When cubic perovskite strontium titanium trioxide is calculated with WC, the cell volume (Z = 1) is 59.17 Å³.